tetragonal lanthanum palladium sulfide LaPd4S2 (P42/mnm) was studied in DFT-r2SCAN, where its nearest neighbours (Pd–S) equals 2.47 Å and its nearest neighbours (La–S) equals 3.07 Å.
TaV(PO4)3 (R3c) was studied in r²SCAN+U, where its hole mass (in the ab plane) equals 6.0 m_e and its hole mass (along c) equals 4.7 m_e.
Within DD-RSH-CAM, Li substituting for Mg (Li_Mg) in corundum-type Mg4Nb2O9 (site 4d at 1/3 2/3 0.02) (remark: further charges may be stable) is found to have a transition level above valence band (0/-1) of 1.89 eV and a transition level below conduction band (0/-1) of 4.93 eV.
tetragonal cadmium zinc oxide CdZn4O5 (I4/mmm) was studied in DFT-PBEsol (remark: doubtful: it relaxed to a cell whose proportions differ from the given one's by over 8%), where its volume equals 10.5 Å³ per atom.
Within DFT-r2SCAN, monoclinic calcium niobium oxide Ca2NbO3 (C2/m) is found to have an elastic Debye temperature of 574.8 K.
tetragonal Hf2Ag3 intermetallic (P4/nmm) was studied in DFT-r2SCAN, where its elastic constant (C11) equals 162 GPa, its elastic constant (C12) equals 127 GPa, its elastic constant (C13) equals 102 GPa, its elastic constant (C33) equals 185 GPa, its elastic constant (C44) equals 71.3 GPa and its elastic constant (C66) equals 105 GPa.
monoclinic aluminum gallium tin telluride AlGa3Sn4Te4 (Pm) was studied in rVV10, where its volume equals 33.7 Å³ per atom.
Within DFT-r2SCAN, tetragonal lanthanum gold tin germanide La2Au4Sn3Ge (P-4m2) is found to have a states at the Fermi level per eV per atom of its element (La 5d) of 0.59, a states at the Fermi level per eV per atom of its element (La 4f) of 0.12, a states at the Fermi level per eV per atom of its element (Au 5d) of 0.094, a states at the Fermi level per eV per atom of its element (Sn 5s) of 0.039, a states at the Fermi level per eV per atom of its element (Sn 5p) of 0.34 and a states at the Fermi level per eV per atom of its element (Ge 4s) of 0.064.
monoclinic thallium protactinium chloride Tl2PaCl6 (P21/c) was studied in r²SCAN+rVV10, where its largest spin moment within a sphere equals 0.91 μB, its mean spin splitting in the top 1 eV of filled states equals 0.001 eV, its mean spin splitting in the bottom 1 eV of empty states equals 0.005 eV and its best other order less best altermagnet equals 0.0 meV per magnetic atom.
monoclinic AgCuGa2Te2Se2 (C2) was studied in r²SCAN+rVV10 and r²SCAN (remark: signs depend on the cell's orientation), where its piezoelectric stress coefficient (e34) equals -0.03 C/m² and its piezoelectric stress coefficient (e36) equals 0.00 C/m².
Within BEEF-vdW, monoclinic Sr2N2H (C2/c) is found to have a density of states within about 0.4 eV of the Fermi level of 0.439 states/eV per atom.
Within DFT-HSE06, the (110) surface of Cu2InGaTe2Se2 (C2) (ending in Te over Ga, from the bulk band edges) is found to have a surface ionization energy of 5.28 eV.
Within DFT-r2SCAN, tetragonal ytterbium yttrium sulfide YbY2S4 (I-42d) is found to have a nearest neighbours (Y–S) of 2.74 Å and a nearest neighbours (Yb–S) of 2.78 Å.
Within DFT-r2SCAN, scheelite-type YAsO4 (I41/a) is found to have an energy above hull of 7 meV/atom, a cohesive energy of 5.67 eV/atom and a density of 5.41 g/cm³. In experiments on YAsO4 (chernovite, I41/amd), the density is 4.866 g/cm³ (single crystal, calculated from X-ray cell).
monoclinic Y3Cu3Ga intermetallic (C2/m) was studied in DFT-r2SCAN, where its states at the Fermi level per eV per atom of its element (Y 4d) equals 1.05, its states at the Fermi level per eV per atom of its element (Cu 3d) equals 0.11, its states at the Fermi level per eV per atom of its element (Ga 4s) equals 0.031 and its states at the Fermi level per eV per atom of its element (Ga 4p) equals 0.71.
orthorhombic ScHf5Zn6 intermetallic (Immm) was studied in DFT-r2SCAN, where its formation energy equals -0.25 eV per atom.
Within HSE06 + spin-orbit coupling, electrons in Cu2HgSiSe4 (Pmn21) is found to have a highest power factor over relaxation time (300 K) of 1.4 ×10¹⁰ W/(m K² s), a highest power factor over relaxation time (600 K) of 3.7 ×10¹⁰ W/(m K² s) and a highest power factor over relaxation time (900 K) of 8.8 ×10¹⁰ W/(m K² s).
orthorhombic NiMo5 intermetallic (Cmmm) was studied in DFT-r2SCAN, where its density of states within about 0.2 eV of the Fermi level equals 1.172 states/eV per atom, its shear modulus (Hill average) equals 67.85 GPa, its Young's modulus (Hill average) equals 186.8 GPa, its Poisson's ratio (Hill average) equals 0.376, its longitudinal speed of sound in a polycrystal equals 5.859 km/s and its transverse speed of sound in a polycrystal equals 2.610 km/s.
The (010) surface plane of orthorhombic HfBe intermetallic (Cmcm) (Hf termination above Be) was studied in DFT-r2SCAN, where its work function equals 3.39 eV.
Within DFT-r2SCAN, orthorhombic Rh5Pd intermetallic (Cmmm) is found to have a width of hyperbolic range of 0.00 eV and a mean interband ε2 from 800 to 2500 nm of 82.
Within DFT-r2SCAN, Cr4Ru (I4/m) is found to have a largest spin moment within a sphere of 2.39 μB and a best other order less best altermagnet of -290 meV per magnetic atom.
Within DFT-r2SCAN, rhombohedral K2Sn2O3 is found to have a mean Bader basin volume (K) of 20.4 Å³, a mean Bader basin volume (Sn) of 28.4 Å³ and a mean Bader basin volume (O) of 17.1 Å³.
Within r²SCAN + spin-orbit coupling, n-type carriers in orthorhombic SrTiSi2O7 (Cmcm) is found to have a Seebeck coefficient at 300 K (doping 1e+18 per cm³) of -739 μV/K, a Seebeck coefficient at 300 K (doping 1e+19 per cm³) of -541 μV/K, a Seebeck coefficient at 300 K (doping 1e+20 per cm³) of -344 μV/K and a Seebeck coefficient at 300 K (doping 1e+21 per cm³) of -158 μV/K.
Mg vacancy in Ag2MgSiS4 (I-4) (in the growth that favours it most) was studied in r²SCAN with HSE06 band edges (remark: further charges may be stable), where its formation energy with Fermi level at valence band top (charge +1) equals 1.87 eV, its formation energy with Fermi level at valence band top (charge 0) equals 1.84 eV and its formation energy with Fermi level at valence band top (charge -2) equals 3.47 eV.